{"compound": "ordered Hf3In0.5Ga0.5", "space_group": "No. 123", "method": "r2SCAN meta-GGA", "product of resistivity and electron mean free path along the least favourable axis [×10⁻¹⁶ Ω m²]": 17.1}
{"compound": "Cu1 Fe3 Pd4", "space_group": "No. 123", "method": "r2SCAN meta-GGA", "product of resistivity and electron mean free path along the least favourable axis [×10⁻¹⁶ Ω m²]": 14.1, "current spin polarisation P [%]": 48}
{"compound": "Ba1 Ca1 Ga1 Rh1", "space_group": "No. 160", "method": "r2SCAN+rVV10", "product of resistivity and electron mean free path along the least favourable axis [×10⁻¹⁶ Ω m²]": 30.9}
{"compound": "Ca1 Co1 Si3", "space_group": "No. 65", "method": "r2SCAN meta-GGA", "product of resistivity and electron mean free path along the least favourable axis [×10⁻¹⁶ Ω m²]": 24.7}
{"compound": "ScAgBi2", "space_group": "P4/nmm", "method": "r2SCAN+rVV10", "product of resistivity and electron mean free path along the least favourable axis [×10⁻¹⁶ Ω m²]": 33.9}
{"compound": "In1 Zn5 Zr6", "space_group": "No. 71", "method": "r2SCAN meta-GGA", "product of resistivity and electron mean free path along the least favourable axis [×10⁻¹⁶ Ω m²]": 34.3}
{"compound": "Hf1 Si1 Zr1", "space_group": "No. 46", "method": "r2SCAN meta-GGA", "product of resistivity and electron mean free path along the least favourable axis [×10⁻¹⁶ Ω m²]": 29.9}
{"compound": "Ga1 O1 S1 Y3", "space_group": "No. 11", "method": "r2SCAN meta-GGA", "product of resistivity and electron mean free path along the least favourable axis [×10⁻¹⁶ Ω m²]": 74.2}
{"compound": "Al2 Ca3 Ga3", "space_group": "No. 63", "method": "r2SCAN meta-GGA", "product of resistivity and electron mean free path along the least favourable axis [×10⁻¹⁶ Ω m²]": 62.6}
{"compound": "Co2 Si7 Zr3", "space_group": "No. 10", "method": "r2SCAN meta-GGA", "product of resistivity and electron mean free path along the least favourable axis [×10⁻¹⁶ Ω m²]": 43.0}
{"compound": "In4 Mg1 Rh1", "space_group": "No. 140", "method": "r2SCAN meta-GGA", "product of resistivity and electron mean free path along the least favourable axis [×10⁻¹⁶ Ω m²]": 18.3}
{"compound": "Sr2Mg6Zn3", "space_group": "P-62m", "method": "r2SCAN meta-GGA", "product of resistivity and electron mean free path along the least favourable axis [×10⁻¹⁶ Ω m²]": 17.8}